DFT results

crystal	symmetry	theory	calculated band gap [eV]
GaBAsSb	Cc	LDA	0.28